We ran PET-OMat-S (machine-learned potential) on Cr2W3N5 (P-6m2) and found that its cell volume is 96.81 Å³ and its number of formula units Z is 1.
We ran r2SCAN+rVV10 on CuHg₂GaS₄ (#82) and found that its cell volume is 346.7 Å³, its number of formula units Z is 2 and its volume per atom is 21.67 Å³.
We ran PET-OMAD-S (machine-learned potential) on HgGeNAs (#156) and found that its cell volume (4 atoms) is 78.44 Å³ and its volume per atom is 19.61 Å³.
When CuAl₃ (#221) is calculated with r2SCAN+D4, the cell volume (4 atoms) is 57.91 Å³ and the volume per atom is 14.48 Å³.
When Ag₆O₂ClBr (#123) is calculated with SevenNet-0 (machine-learned potential), the cell volume is 181.3 Å³ and the number of formula units Z is 1.
We ran r2SCAN on ThSn₂O₆ (#12) and found that its cell volume is 260.6 Å³ and its number of atoms in the cell is 18.
We ran HSE06 on MgScY (I4mm) and found that its cell volume (6 atoms) is 160.5 Å³.
We ran PBEsol on KLaCrO₃ (#5) and found that its cell volume (12 atoms) is 172.9 Å³ and its volume per atom is 14.41 Å³.
We ran r2SCAN on NaPd₃Tl₅ (#191) and found that its cell volume is 218.2 Å³ and its number of formula units Z is 1.
We ran r2SCAN+U on Y4CoCr3O12 (P-1) and found that its cell volume (Z = 1) is 216.0 Å³.
When ThSbSe (#129) is calculated with r2SCAN+rVV10, the cell volume (6 atoms) is 159.4 Å³.
We ran HSE06 on ZrPtPdIn (#216) and found that its cell volume (Z = 4) is 285.5 Å³ and its volume per atom is 17.84 Å³.